Q: What does r²SCAN give for LaY₃Ag₂ [P4/mmm]?
A: The energy of formation is -0.19 eV/atom.